Simulation summary

Crystal  Symmetry  Method  Bulk modulus [GPa]
Ba16Cu7ThHfTe7O48  Amm2  r²SCAN+U  117
La6RuAg5  Cmmm  r2SCAN  58
Ca2Zn2P3  C2/m  r2SCAN  69
HfTa2C  R-3m  r2SCAN  199